{"formula": "Ti2Co4Al3 intermetallic", "sg": "#164", "xc": "EAM (force field)", "cell volume V (9 atoms) [Å³]": 126.5}